Calculated properties

r2SCAN meta-GGA predicts that cubic Cr4MnZnS8 (space group F-43m, #216) (temperature: 600 K) has a phonon frequency at which cumulative κ_lat reaches 50% of the total of 63 cm-1 and a phonon frequency at which cumulative κ_lat reaches 90% of the total of 152 cm-1.
r2SCAN meta-GGA predicts that α-gadolinium(III) sulfide (temperature: 600 K) has a phonon frequency at which cumulative κ_lat reaches 50% of the total of 49 cm-1 and a phonon frequency at which cumulative κ_lat reaches 90% of the total of 128 cm-1.
r2SCAN meta-GGA gives orthorhombic TaNd3O7 (space group C2221, #20) (temperature: 600 K) a phonon frequency at which cumulative κ_lat reaches 50% of the total of 51 cm-1 and a phonon frequency at which cumulative κ_lat reaches 90% of the total of 197 cm-1.
r2SCAN meta-GGA predicts that orthorhombic Pr4O4Se3 (space group Amm2, #38) (temperature: 300 K) has a phonon frequency at which cumulative κ_lat reaches 50% of the total of 54 cm-1 and a phonon frequency at which cumulative κ_lat reaches 90% of the total of 172 cm-1.
r2SCAN+rVV10 gives Ca5TeSe4 (space group I4/m) (at 600 K) a phonon frequency at which cumulative κ_lat reaches 50% of the total of 56 cm-1 and a phonon frequency at which cumulative κ_lat reaches 90% of the total of 118 cm-1.
r2SCAN meta-GGA gives monoclinic Cu2Ag2TeO6 (space group C2/m, #12) (temperature: 300 K) a phonon frequency at which cumulative κ_lat reaches 50% of the total of 71 cm-1 and a phonon frequency at which cumulative κ_lat reaches 90% of the total of 219 cm-1.